DFT results

With r2SCAN, we obtain for Nb5Bi2 in I4/mmm, tetragonal a magnetic moment of 0.00 μB per formula unit.

With r2SCAN, we obtain for ZrCoSn in P-62m, hexagonal a magnetic moment per formula unit of 0.00 μB.

With r2SCAN, we obtain for Cu8Al in I4/mmm a magnetic moment of 0.00 μB/formula unit.

Calculations on MnCu2SO6 in R3, rhombohedral with PBEsol+SOC (remark: doubtful; another spin order may be lower) yield a total spin moment of 3.00 μB per formula unit.

Calculations on GdZn2SiGe in P4/nmm with r2SCAN (remark: another spin order may be lower) yield a magnetic moment per formula unit of 7.12 μB.

Calculations on Mg6FeCoC8 in P-1 with BEEF-vdW (remark: another spin order may be lower) yield a magnetic moment per formula unit of 1.05 μB.

With r2SCAN, we obtain for uranium tetraaluminide in Cmmm, orthorhombic a net magnetic moment of 0.00 μB/formula unit.

Calculations on HgCrMo6Si14N28 in P-6, hexagonal with r2SCAN yield a net magnetic moment of 0.00 μB/formula unit.

Calculations on SrCa2SbO6 in R-3, rhombohedral with r2SCAN yield a magnetic moment of 1.0 μB per formula unit.

With PBE, we obtain for CaFe2HfO6 in R32 (remark: another spin order may be lower) a magnetic moment per formula unit of 5.92 μB.

Calculations on GdYZr3N5 in R3m, rhombohedral with r2SCAN (remark: the magnetic order is undecided) yield a total magnetic moment per formula unit of 7.01 μB.

With r2SCAN+rVV10, we obtain for Ba5Sb3O in I4/mcm, tetragonal a total spin moment of 0.00 μB per formula unit.

With PBE, we obtain for InHfTaO6 in P42nm, tetragonal a total spin moment of 0.00 μB/formula unit.

Calculations on GeSi2N4 in Fd-3m with PBEsol yield a total magnetic moment of 0.00 μB per formula unit.

Calculations on Hf4SbN4Te in P-3m1, trigonal with r2SCAN yield a net magnetic moment of 0.00 μB/formula unit.

Calculations on Ru5Co in P-6m2, hexagonal with LDA (remark: other calculations of this phase find no net moment) yield a net magnetic moment of 0.88 μB/formula unit.

Calculations on YScNbN3 in P3m1 with r2SCAN yield a net moment per formula unit of 0.00 μB.

Calculations on ZnRhF6 in R-3, rhombohedral with r2SCAN yield a net moment of 1.00 μB/formula unit.

With r2SCAN+D4, we obtain for Ta2SbS10 in P21212 a total magnetic moment per formula unit of 0.00 μB.

Calculations on nitronium hexafluoroantimonate in Cmmm, orthorhombic with rev-vdW-DF2 yield a magnetic moment of 0.00 μB/formula unit.

Calculations on LiYCu2As2 in P-3m1 with r2SCAN+U yield a net magnetic moment of 0.00 μB per formula unit.

With r2SCAN, we obtain for double perovskite Ca2FeReO6 a total magnetic moment of 3.0 μB per formula unit.

Calculations on Pd2CuCd in P4/mmm with r2SCAN yield a total magnetic moment of 0.00 μB per formula unit.

With LAK, we obtain for VFe3 in Pm-3n, cubic (remark: doubtful; another spin order may be lower) a magnetic moment of 5.61 μB per formula unit.